Calculated properties

Formula; Symmetry; System; Functional; Remark; Result; experiment
yttrium tantalum rhodium antimonide (YTaRh2Sb2); Pmn21; -; r2SCAN shifted to the HSE06 gap; -; "refractive index for 589 nm light polarised parallel to the a-axis 5.07; refractive index nb at 589 nm 5.32; refractive index n in the crystallographic c direction at λ = 589 nm 5.15"; -
Ti3Nb on amorphous HfO2; -; -; r²SCAN; a learned potential made the glass; "work function of the separated electrode 3.691 eV; unrelaxed W_sep 4.022 J/m^2"; -
CaCdZn2Se4; I-4; -; HSE06; -; calculated VBM–CBM gap 2.40 eV; -
ZrS2 (zirconium disulfide); R-3m; Nb on the Zr site; HSE06; -; "(0/+1) donor level above the valence band 0.96 eV; (0/+1) donor level below the conduction band 0.67 eV; (-1/0) acceptor level above the valence band 1.58 eV; (-1/0) acceptor level below the conduction band 0.06 eV"; -
Ru2BC; P-6m2; m/n superlattice, m = 1, n = 1; MS-PBEl; -; volume 9.9 Å³ per atom; -
orthorhombic CsAgCl2; -; vacancy on the Ag sublattice; r2SCAN+rVV10 with HSE06 band edges; further charges may be stable; emission bandwidth at 300 K for electron capture by a center of charge 0 0.48 eV; -
Sr2PtZnN; P21/m; -; r²SCAN; -; "electric field gradient Vzz at Zn -13.3 ×10²¹ V/m²; Zn-site field-gradient asymmetry parameter 0.88; Zn NQCC (absolute value) 39.3 MHz; highest Zn NQR frequency 10.6 MHz; electric field gradient Vzz at N 2.37 ×10²¹ V/m²; N-site field-gradient asymmetry parameter 0.46"; -
B2O3 (boron oxide); R-3c; -; r2SCAN+rVV10 shifted to the HSE06 gap; -; "n(E ⊥ c) at 589 nm 1.68; refractive index n in the crystallographic c direction at λ = 589 nm 1.50"; B2O3 (phase not stated): refractive index = 1.648 (at 589 nm, in the basal plane), refractive index = 1.615 (at 589 nm, along c)
Al3P2As; Imm2; -0.8% biaxial strain parallel to (001); PET-OMAD-S (machine-learned potential); -; volume 21.1 Å³ per atom; -
francium silver fluoride (FrAgF5); C2/m; +2% biaxial strain parallel to (010), zero out-of-plane strain; r²SCAN; -; "electronic DOS in a window of about ±0.2 eV centered on the Fermi energy 0.075 states/eV per atom; strain energy per atom 1.865 meV per atom; mean biaxial stress (tension positive) 0.766 GPa"; -
In3Al3Sb2As4; P3m1; -2% biaxial strain parallel to (11-20); MACE-MPA-0 (machine-learned potential); -; minimum optical phonon frequency ω_min at the Γ point (imaginary modes negative) 27.54 cm^-1; -
CrBr2Cl; P1; -; HSE06+BSE; -; "binding energy of the lowest zero-momentum exciton 2.042 eV; energy of the first bright exciton 2.454 eV"; -
intermetallic Sr5Pd2In; I4/mcm; -; r²SCAN; -; "In NQCC (absolute value) 6.23 MHz; highest In NQR frequency 1.04 MHz"; -
intermetallic HfTiRh; I4mm; -; r²SCAN; -; "unscreened free-carrier plasma energy ħω_p 3.96 eV; smallest principal Drude plasma energy ħω_p 3.41 eV; lowest plasmon excitation energy 9.68 eV; solar energy absorption of an opaque layer 41 %; visible light transmission (VLT) through a 10 nm film 15 %; bandwidth of hyperbolic dispersion 0.00 eV"; -
magnesium hafnium nitride (MgHfN2); I41/amd; -; r²SCAN; -; "Hf NQCC (absolute value) 527 MHz; highest Hf NQR frequency 113 MHz; electric field gradient Vzz at N 0.82 ×10²¹ V/m²; N-site field-gradient asymmetry parameter 0.83; N NQCC (absolute value) 0.404 MHz; highest N NQR frequency 0.387 MHz"; -
lithium osmium fluoride (LiOsF6); R-3; -; evGW@r2SCAN; -; calculated VBM–CBM gap 7.03 eV; -
ytterbium iridium fluoride (YbIrF7); P21; -; r²SCAN; -; enthalpy of formation -2.75 eV atom⁻¹; -
intermetallic VAg; P4/nmm; -; PBEsol; doubtful; average electron speed at the Fermi level 3.336 10⁵ m/s; -
Be2Pb5S5Se2; Cm; -; SCAN; -; hole effective mass (harmonic mean over directions) 0.773 m_e; -
Hf3TiN4Br4; Pm; -; r2SCAN0+SOC; -; calculated VBM–CBM gap 3.13 eV; -
RbH2PO2 (rubidium hypophosphite); Pnma; electrons in the conduction band; HSE06 with spin–orbit coupling; -; "absolute Seebeck coefficient S(T = 300 K) at doping level N = 1e+18 cm⁻³ -586 uV/K; absolute Seebeck coefficient S(T = 300 K) at doping level N = 1e+19 cm⁻³ -388 uV/K; absolute Seebeck coefficient S(T = 300 K) at doping level N = 1e+20 cm⁻³ -201 uV/K; absolute Seebeck coefficient S(T = 300 K) at doping level N = 1e+21 cm⁻³ -61 uV/K"; -
Ge2O(BO3)2; Cm; -; r2SCAN, harmonic; -; "softest optical mode frequency at the Γ point (r2SCAN, negative for an unstable mode) 90 cm^-1; highest Γ-point phonon frequency without LO-TO splitting (r2SCAN) 1396 cm^-1; minimum r2SCAN phonon frequency at cell-doubling zone-boundary points (negative if imaginary) 7 cm^-1; frequency of the leading phonon instability in r²SCAN (negative, 0 if no mode is unstable) 0 cm^-1; highest frequency in the r²SCAN phonon dispersion 1448 cm^-1; mode-averaged phonon frequency ω_avg from the r2SCAN meta-GGA 552 cm^-1"; -
ordered Sn0.5Ge2.5Pb; Cmm2; -; r²SCAN; -; minimum optical phonon frequency ω_min at the Γ point (imaginary modes negative) 32.43 cm^-1; -
Zn2Te3O8; C2/c; Zn vacancy; r2SCAN with HSE06 band edges; further charges may be stable; "(0/+2) transition level above the valence band 0.76 eV; (0/+2) transition level below the conduction band 3.99 eV; (-2/-1) double acceptor level above the valence band 1.54 eV; (-2/-1) double acceptor level below the conduction band 3.21 eV"; -
titanium palladium antimonide (Ti10PdSb5); I422; -; r²SCAN; -; D(EF) 0.60 per eV per atom; -
tetragonal samarium vanadate; I41/amd; -; r²SCAN; -; "one-dimensional r.m.s. amplitude of vibration of samarium atoms at 0 K 0.031 angstrom; one-dimensional r.m.s. amplitude of vibration of vanadium atoms at 0 K 0.037 angstrom; one-dimensional r.m.s. amplitude of vibration of oxygen atoms at 0 K 0.061 angstrom"; -
chromium zirconium oxide (Cr2ZrO7); Pnnm; -; r²SCAN; -; "magnetic transition temperature (MFA) 518 K; Weiss temperature 518 K; width of the magnon spectrum 546 meV"; -
terbium tungsten boride (Tb3WB7); Cmcm; -; r²SCAN; -; "absorption cross section per unit volume of a small sphere in water from 400 to 700 nm 13 μm²/μm³; absorption cross section per unit volume of a small sphere in water from 700 to 1350 nm 6.3 μm²/μm³"; -
La2NTe; P4/nmm; -; r2SCAN+rVV10; metallic, and in good metals electrons carry most of the heat; "K/μ 2.20; longitudinal wave speed cL 3.94 km/s; shear-wave speed cs 2.10 km/s; mean sound speed 2.34 km/s; Debye temperature 234 K; κph,min 0.51 W m⁻¹ K⁻¹"; -
thallium manganese gallium selenide (TlMnGaSe3); P21/m; -; r2SCAN+rVV10; -; "electron occupation of the 6s subshell per thallium atom 1.9; thallium 6s band centre (filled states only, valence band top at zero) -5.25 eV; electron occupation of the 6p subshell per thallium atom 1.0; electron occupation of the 3d subshell per manganese atom 5.3; manganese 3d band centre (filled states only, valence band top at zero) -3.15 eV; electron occupation of the 4s subshell per gallium atom 1.1"; -
calcium palladium germanide (CaPdGe2); Immm; -; r²SCAN; -; "electron occupation of the 4d subshell per palladium atom 9.3; DOS-weighted average of E − EF over occupied Pd 4d states -3.81 eV; electron occupation of the 4s subshell per germanium atom 1.5; DOS-weighted average of E − EF over occupied Ge 4s states -8.53 eV; electron occupation of the 4p subshell per germanium atom 3.0; DOS-weighted average of E − EF over occupied Ge 4p states -2.94 eV"; -
TlBaSBr; R3m; -; r2SCAN with spin–orbit coupling; -; "valence-band spin splitting Δv 0.00 meV; valence-band spin-splitting constant 0.11 eV Å; conduction-band spin splitting 0.00 meV; CB spin-splitting coefficient α 0.10 eV Å"; -